Formula  Symmetry  Theory  Remark  Result
Cu₂Al₃  No. 164  r2SCAN meta-GGA  -  highest phonon energy 46 meV
CaScAl  No. 194  r2SCAN meta-GGA  -  interband ε2 (0.5 eV) 26; interband ε2 (0.75 eV) 39; interband ε2 (1 eV) 51; interband ε2 (1.25 eV) 38; interband ε2 (1.5 eV) 25; interband ε2 (2 eV) 16
C₁₅H₁₇NO₂S  No. 4  r2SCAN+rVV10  -  quadrupole coupling size (S) 4.90 MHz; highest NQR line (S) 2.50 MHz
Rb₂Th(BO₃)₂  No. 166  r2SCAN meta-GGA  -  volume 16 Å³/atom
Y₂CuAu  No. 38  r2SCAN meta-GGA  -  interband ε2 (0.5 eV) 83; interband ε2 (0.75 eV) 51; interband ε2 (1 eV) 38; interband ε2 (1.25 eV) 33; interband ε2 (1.5 eV) 20; interband ε2 (2 eV) 12
ZrNi₃ in contact with ZnO(000-1)  -  r2SCAN with HSE06 band edges  this method failed its lab check  electron barrier -0.71 eV; hole barrier 3.21 eV
GdLuS₃  No. 63  r2SCAN meta-GGA  -  mean Bader charge (Gd) 1.95 e; mean Bader charge (Lu) 1.98 e; mean Bader charge (S) -1.31 e
Y2Cu3In5  Ibam  r2SCAN meta-GGA  -  mean Bader charge (Y) 1.65 e; mean Bader charge (Cu) -0.59 e; mean Bader charge (In) -0.31 e